## C$_{7}$H$_{8}$CuN$_{4}$S$_{2}$ [P$\bar{1}$]
r2SCAN+rVV10 results
electron DOS mass m$_{de}$: 10 m₀
N$_{c}$ at 300 K: 8e+20 cm^-3
splitting between the lowest CB and the next like-spin CB: 0.01 eV
hole effective mass: 37 m₀
density-of-states mass m$_{d}$* for holes: 13 m₀
N$_{V}$ (300 K): 1.2e+21 cm^-3

## PbS2 [Pnnm]
r2SCAN+rVV10 results
CBM effective mass: 0.61 m₀

## CoIrGe$_{2}$ [Pmc2$_{1}$]
SevenNet-l3i5 (machine-learned potential) results
mean atomic volume: 14 Å3/atom

## K$_{3}$CuTe$_{2}$ [R$\bar{3}$c]
r2SCAN+rVV10 results
V$_{zz}$(K): 1.37 ×10²¹ V/m²
quadrupole asymmetry parameter for potassium: 0.27
K quadrupolar coupling constant C$_{Q}$ (absolute value): 2.00 MHz
highest-frequency K NQR line: 1.01 MHz
V$_{zz}$(Cu): -8.74 ×10²¹ V/m²
quadrupole asymmetry parameter for copper: 0.00

## La$_{2}$Pd$_{2}$O$_{5}$ [P4$_{2}$/m], Mg dopant on a La site
r2SCAN with HSE06 band edges results
remark: further charges may be stable
FWHM at 300 K of the luminescence from electron capture by a centre of charge 0: 0.34 eV

## Zr$_{6}$AuBi [Pm$\bar{3}$]
r²SCAN results
density of states at the Fermi level with spin-orbit coupling: 0.63 per eV per atom

## TlCuScCl$_{6}$ [C2]
r2SCAN+rVV10 results
effective mass of conduction electrons along a direction inclined 4° to the reciprocal lattice vector a*: 20 m₀
electron effective mass along b: 21 m₀

## (010)-oriented In$_{2}$S$_{3}$ surface [Fddd], 5.4-Å-thick slab
r²SCAN results
average nearest-neighbor distance: 2.440 Å
separation of the film's two opposite outermost atomic planes: 4.643 Å
minimum interatomic distance: 2.397 Å

## Nb2ON2F [Cmmm]
r²SCAN results
minimum principal-axis plasma energy ħω_p,min: 3.33 eV
second-highest principal plasma energy divided by the highest: 0.97
solar absorptivity of a planar surface: 55 %
visible light transmittance of a film 10 nm thick: 78 %
plasmonic quality factor −ε$_{1}$/ε$_{2}$ at 633 nm: 0.00
reflectance (633 nm): 11 %

## HfPd$_{7}$Ge$_{2}$ [I4/mmm]
r²SCAN results
volume-normalized absorption cross section of a small nanosphere in water (400–700 nm): 12 μm²/μm³
volume-normalized absorption cross section of a small nanosphere in water (700–1350 nm): 4.3 μm²/μm³

## Li$_{4}$Ca$_{2}$MgSi$_{2}$N$_{6}$ [C2/m]
r²SCAN results
dν/dP of the highest-wavenumber mode: 5.0 cm-1/GPa
mode Grüneisen parameter γ of the highest optical phonon: 0.61
minimum of −∂ln ω$_{i}$/∂ln V over modes with ω$_{i}$ ≥ 50 cm-1: -5.3
K: 104 GPa

## C$_{4}$H$_{9}$Br$_{2}$NO$_{2}$Pb$_{2}$ [P$\bar{1}$]
r2SCAN shifted to the HSE06 gap+SOC results
refractive index at 589 nm for light polarized almost perpendicular to the bc plane: 1.96
n (λ = 589 nm, E at 16° to b): 2.03
refractive index n for 589 nm light polarised at 18° to the c axis: 2.09

## MgNb$_{2}$O$_{5}$ [Cmcm]
N12 results
remark: doubtful: the gap is so narrow that the bands may be crossed or inverted
calculated band gap E$_{g}$: 0.0 eV

## PdGa8Ge3Br32 [C2/m]
rev-vdW-DF2 results
largest atomic magnetic moment: 1.03 μB
saturation magnetisation μ_0M_s: 0.02 T

## perovskite RbMnF$_{3}$ [Pm$\bar{3}$m]
r²SCAN results
remark: in its own antiferromagnetic order
magnetic moment: 0.0 Bohr magnetons per atom

## Ba2Cu3O6 [P2/m]
r²SCAN results
separation of the two highest valence bands in the VBM spin channel: 0.00 eV